{"compound": "LuCd4O10B3", "space_group": "Cm, monoclinic", "method": "HSEsol", "conventional cell volume (Z = 2) [Å³]": 412.2, "volume per atom [Å³]": 11.45}